- Pmc2<sub>1</sub> AlGaN<sub>2</sub>(100) [wurtzite (11-20)]/I-42d CuBSe<sub>2</sub>(101) stack: r²SCAN+rVV10 work of separation W<sub>sep</sub> 1.26 J m-2, minimum distance across the interface d<sub>min</sub> 1.94 Å, potential step due to the interface dipole -0.54 eV
- Fm-3m Pd(100)/I4/mmm La<sub>2</sub>O<sub>2</sub>Te(101) stack: r²SCAN+rVV10 (remark: this method failed a lab check: work of separation) work of separation W<sub>sep</sub> 1.45 J m-2
- R-3m Bi(0001)/Fm-3m SnTe(111) stack: r²SCAN+rVV10 (remark: this method failed a lab check: work of separation) work of separation W<sub>sep</sub> 0.51 J m-2
- R-3 BiI<sub>3</sub>(0001)/Fm-3m BaF<sub>2</sub>(111) stack: r²SCAN+rVV10 work of separation W<sub>sep</sub> 0.27 J m-2, minimum distance across the interface d<sub>min</sub> 3.54 Å, potential step due to the interface dipole -0.13 eV
- Fm-3m NaI(100)/Pa-3 ZnSe<sub>2</sub>(100) stack: r²SCAN+rVV10 work of separation W<sub>sep</sub> 0.397 J m-2, minimum distance across the interface d<sub>min</sub> 2.96 Å, potential step due to the interface dipole -0.314 eV
- P4<sub>2</sub>/mmc PtS(101)/Cmc2<sub>1</sub> Y<sub>3</sub>GaO<sub>6</sub>(110) stack: r²SCAN+rVV10 work of separation W<sub>sep</sub> 1.04 J m-2, minimum distance across the interface d<sub>min</sub> 2.12 Å, potential step due to the interface dipole 1.74 eV
- Sn(100)/Zr-terminated orthorhombic perovskite-type CaZrO<sub>3</sub>(010) interface: r²SCAN+rVV10 (remark: this method failed a lab check: a work of adhesion's change between two substrates) work of separation W<sub>sep</sub> 0.70 J m-2, adhesion work (no more than twice the surface energy of the metal) 0.70 J m-2, Young's contact angle 80 degrees
- P-1 HfZrO4(001) [baddeleyite (001)] on Pnma Sr2Sn(100): r²SCAN+rVV10 work of separation W<sub>sep</sub> 1.03 J m-2, minimum distance across the interface d<sub>min</sub> 2.38 Å, potential step due to the interface dipole 1.30 eV
- P6/mmm ThNi<sub>2</sub>(10-11)/Pnnm InS(100) stack: r²SCAN+rVV10 (remark: this method failed a lab check: work of separation) work of separation W<sub>sep</sub> 1.87 J m-2
- Sn(100)/spinel-type MgAl<sub>2</sub>O<sub>4</sub>(001) interface: r²SCAN+rVV10 (remark: this method failed a lab check: a work of adhesion's change between two substrates) work of separation W<sub>sep</sub> 0.410 J m-2, adhesion work (no more than twice the surface energy of the metal) 0.413 J m-2, Young's contact angle 108 degrees
- Cmc2<sub>1</sub> MoP<sub>2</sub>(111)/R3m GeTe(11-20) stack: r²SCAN+rVV10 (remark: this method failed a lab check: work of separation) work of separation W<sub>sep</sub> 0.976 J m-2
- Pm-3n W(111)/P4/nmm LaOF(101) stack: r²SCAN+rVV10 (remark: this method failed a lab check: work of separation) work of separation W<sub>sep</sub> 2.15 J m-2
- I4<sub>1</sub>/amd Zr<sub>9</sub>S<sub>2</sub>(101)/P4<sub>2</sub>/mnm MgSb<sub>2</sub>O<sub>6</sub>(101) stack: r²SCAN+rVV10 (remark: this method failed a lab check: work of separation) work of separation W<sub>sep</sub> 5.98 J m-2
- Au(111)/TiSi<sub>2</sub>(010) (C54 type) interface: r²SCAN+rVV10 work of separation W<sub>sep</sub> 2.64 J m-2, adhesion work (no more than twice the surface energy of the metal) 2.45 J m-2, Young's contact angle 0 degrees, interface distance d<sub>int</sub> 1.62 Å
- R-3c Ba3W2O9(01-12) on I41/amd TiO2(101): r²SCAN+rVV10 work of separation W<sub>sep</sub> 0.65 J m-2, minimum distance across the interface d<sub>min</sub> 1.97 Å, potential step due to the interface dipole -1.12 eV
- P6<sub>4</sub>22 TaSi<sub>2</sub>(10-10)/Cc Cu<sub>2</sub>SiSe<sub>3</sub>(010) stack: r²SCAN+rVV10 (remark: this method failed a lab check: work of separation) work of separation W<sub>sep</sub> 1.76 J m-2
- Pnma GeSe(001) on P21/m Bi2In4S9(001): r²SCAN+rVV10 work of separation W<sub>sep</sub> 0.454 J m-2, minimum distance across the interface d<sub>min</sub> 2.39 Å, potential step due to the interface dipole 0.395 eV
- W(110)/rock salt-type NaF(110) interface: r²SCAN+rVV10 (remark: this method failed a lab check: a work of adhesion's change between two substrates) work of separation W<sub>sep</sub> 0.82 J m-2, adhesion work (no more than twice the surface energy of the metal) 0.82 J m-2, Young's contact angle 142 degrees
- I-4 Ni<sub>3</sub>P(100)/Pbcn Rh<sub>2</sub>S<sub>3</sub>(100) stack: r²SCAN+rVV10 (remark: this method failed a lab check: work of separation) work of separation W<sub>sep</sub> 2.25 J m-2
- R-3m Ca<sub>2</sub>PI(0001)/P4<sub>2</sub>/nmc HfO<sub>2</sub>(101) stack: r²SCAN+rVV10 work of separation W<sub>sep</sub> 0.183 J m-2, minimum distance across the interface d<sub>min</sub> 3.16 Å, potential step due to the interface dipole -0.462 eV
- Pm-3m YB6(110) on Pnma PdGe(111): r²SCAN+rVV10 work of separation W<sub>sep</sub> 2.51 J m-2, minimum distance across the interface d<sub>min</sub> 2.05 Å, contact potential difference (CPD) 0.773 eV
- Cmcm CrB(010)/P6<sub>3</sub>/m AcBr<sub>3</sub>(10-11) stack: r²SCAN+rVV10 (remark: this method failed a lab check: work of separation) work of separation W<sub>sep</sub> 0.83 J m-2
- F-43m InSb(100)/C2/m Al<sub>2</sub>O<sub>3</sub>(100) stack: r²SCAN+rVV10 work of separation W<sub>sep</sub> 0.305 J m-2, minimum distance across the interface d<sub>min</sub> 2.77 Å, potential step due to the interface dipole 0.572 eV
- Fm-3m SrF<sub>2</sub>(111)/P-3m1 HfS<sub>2</sub>(0001) stack, coincidence cell 2: r²SCAN+rVV10 work of separation W<sub>sep</sub> 0.233 J m-2, minimum distance across the interface d<sub>min</sub> 2.89 Å, potential step due to the interface dipole -0.0212 eV
- Ba(110) on YB2(10−11) (aluminium diboride structure): r²SCAN+rVV10 work of separation W<sub>sep</sub> 1.43 J m-2, adhesion work (no more than twice the surface energy of the metal) 0.80 J m-2, Young's contact angle 0 degrees, interface distance d<sub>int</sub> 2.57 Å
- I-42d ZnSnAs<sub>2</sub>(100)/P2<sub>1</sub>/c TlAsS<sub>2</sub>(001) stack: r²SCAN+rVV10 work of separation W<sub>sep</sub> 0.40 J m-2, minimum distance across the interface d<sub>min</sub> 2.55 Å, potential step due to the interface dipole 0.59 eV
- Pm-3m NdHg(100)/I4/mmm Bi<sub>2</sub>O<sub>2</sub>Te(112) stack: r²SCAN+rVV10 (remark: this method failed a lab check: work of separation) work of separation W<sub>sep</sub> 0.936 J m-2
- Fd-3m NdMg<sub>2</sub>(100)/I4<sub>1</sub>/amd ZrSiO<sub>4</sub>(110) stack: r²SCAN+rVV10 (remark: this method failed a lab check: work of separation) work of separation W<sub>sep</sub> 1.24 J m-2
- Pm-3m RbGeI<sub>3</sub>(110)/Fddd Ag<sub>2</sub>SO<sub>4</sub>(011) stack: r²SCAN+rVV10 work of separation W<sub>sep</sub> 0.404 J m-2, minimum distance across the interface d<sub>min</sub> 2.85 Å, potential step due to the interface dipole -0.543 eV
- AgMg(110)/CuAl2-type W<sub>2</sub>B(101) interface: r²SCAN+rVV10 work of separation W<sub>sep</sub> 3.02 J m-2, adhesion work (no more than twice the surface energy of the metal) 2.18 J m-2, Young's contact angle 0 degrees, interface distance d<sub>int</sub> 2.02 Å
- F-43m Li<sub>2</sub>AgSb(110)/F-43m GaN(110) stack: r²SCAN+rVV10 work of separation W<sub>sep</sub> 1.30 J m-2, minimum distance across the interface d<sub>min</sub> 1.91 Å, potential step due to the interface dipole -0.18 eV
- R3m MoS<sub>2</sub>(0001)/I4<sub>1</sub>22 CdAs<sub>2</sub>(100) stack: r²SCAN+rVV10 work of separation W<sub>sep</sub> 0.325 J m-2, minimum distance across the interface d<sub>min</sub> 2.76 Å, potential step due to the interface dipole 0.252 eV